{"formula": "WSn3S2Se6", "sg": "P3m1", "xc": "r²SCAN+rVV10", "volume [Å³/atom]": 24}
{"formula": "monoclinic CCr₂ScSi₂Y", "sg": "#8", "xc": "r2SCAN meta-GGA", "elastic constant (C46) [GPa]": 11.7}